First-principles data

According to PBE, InZnPt6 (P4/mmm, #123) has a conventional cell volume (Z = 1) of 127.1 Å³ and a volume per atom of 15.88 Å³. At the r2SCAN level, CSi3O8 (P3, #143) shows a conventional cell volume of 158.0 Å³ and a number of atoms in the cell of 12. At the WC level, In2Al4Sb3As3 (Cm) shows a conventional cell volume of 671.7 Å³ and a number of atoms in the cell of 24. At the r2SCAN level, Li2AgNbO4 (Cmcm) shows a conventional cell volume (Z = 4) of 421.8 Å³ and a volume per atom of 13.18 Å³. At the PET-OMAD-S+D3(BJ) (machine-learned potential) level, GeHf5N8 (Pm) shows a conventional cell volume (14 atoms) of 207.1 Å³. According to r2SCAN+D3(BJ), TiSn2S4Se2 (C2/m, #12) has a conventional cell volume (Z = 2) of 413.7 Å³. At the PBE level, Hg3S2Te (P3m1, #156) shows a conventional cell volume of 180.2 Å³ and a number of atoms in the cell of 6. According to PBEsol, Sc2YLaO6 (P4/mmm, #123) has a conventional cell volume of 128.1 Å³, a number of atoms in the cell of 10 and a volume per atom of 12.81 Å³. According to PBEsol+D3(BJ), SrGa2P2 (R-3m) has a conventional cell volume (hexagonal axes) of 321.8 Å³, a number of atoms in the cell of 15 and a volume per atom of 21.45 Å³. At the MACE-MPA-0 (machine-learned potential) level, CuInSi2O6 (R3) shows a conventional cell volume (hexagonal axes) of 307.1 Å³ and a number of atoms in the cell of 30. At the r2SCAN level, BiPbCsF6 (Cmcm, #63) shows a conventional cell volume of 676.1 Å³, a number of formula units Z of 4 and a volume per atom of 18.78 Å³. According to r2SCAN+U+rVV10, tungsten thiotetrachloride (P-1, #2) has a conventional cell volume of 307.6 Å³ and a number of atoms in the cell of 12. According to r2SCAN+U, NaNiPO4 (Fdd2) has a conventional cell volume of 605.9 Å³, a number of formula units Z of 8 and a volume per atom of 10.82 Å³. At the r2SCAN+SOC level, Sn2Pd2Ba (C2/m, #12) shows a conventional cell volume (Z = 2) of 253.3 Å³. At the r2SCAN level, Bi2In2Ni3 (C2/m, #12) shows a conventional cell volume of 269.1 Å³ and a number of atoms in the cell of 14. According to r2SCAN+rVV10, Ti6K2O12Se (C2/m, #12) has a conventional cell volume (84 atoms) of 1211 Å³.